Ho8Cr7O32P [I222, No. 23] | r2SCAN+U | unit cell volume 1229 Å³ | number of atoms in the cell 96 | volume per atom 12.80 Å³
MoZr2Cd [P4/mmm, No. 123] | DFT (r2SCAN) | unit cell volume (Z = 1) 81.25 Å³
Sr2TiHfO6 [P4/mmm] | DFT-PBE | unit cell volume 132.3 Å³ | number of formula units Z 1
zinc-blende AgI | GFN1-xTB (tight binding) | unit cell volume (8 atoms) 287.7 Å³
Au4W2Ta3 [I4/mmm, No. 139] | DFT (r2SCAN) | unit cell volume (Z = 2) 309.2 Å³ | volume per atom 17.18 Å³
Cu3Ag2Ta [P4mm, No. 99] | MACE-MPA-0 (machine-learned potential) | unit cell volume (Z = 1) 89.72 Å³
Ti3Zn2Ga [P-3m1] | DFT (r2SCAN) | unit cell volume 91.98 Å³ | number of formula units Z 1
RePC [Pmm2, No. 25] | MACE-MPA-0 (machine-learned potential) | unit cell volume 70.82 Å³ | number of formula units Z 2
B1 MgTe | r2SCAN+rVV10 | unit cell volume 208.0 Å³ | number of atoms in the cell 8 | volume per atom 26.00 Å³
ZnCdHg2S4 [I-42m, No. 121] | r2SCAN+rVV10 | unit cell volume (16 atoms) 379.2 Å³
CuNi [Cmmm, No. 65] | WC | unit cell volume 43.45 Å³ | number of atoms in the cell 4
MoZr4Ge3 [I4/mcm, No. 140] | hybrid DFT (HSE06) | unit cell volume (32 atoms) 585.4 Å³